Simulation summary

| compound | symmetry | system | theory | remark | result |
|---|---|---|---|---|---|
| AgGa5Se4S4 | P-42m | holes | r²SCAN + spin-orbit coupling | The undoped crystal's own electrons and holes change the coefficient by 10 μV/K or more up to 10¹⁸ per cm³ at 900 K, and the second set's often at heavier doping and lower temperature too. Those values hang on the gap, and on giving electrons and holes the same relaxation time. r2SCAN usually makes a gap too narrow. HSE06 gives these bands a gap of 1.49 eV | Seebeck coefficient at 300 K (doping 1e+18 per cm³) 626 μV/K; Seebeck coefficient at 300 K (doping 1e+19 per cm³) 428 μV/K; Seebeck coefficient at 300 K (doping 1e+20 per cm³) 230 μV/K; Seebeck coefficient at 300 K (doping 1e+21 per cm³) 54 μV/K |
| NiAl2TeO6 | C2/c | - | r²SCAN+U | - | largest spin moment within a sphere 1.70 μB |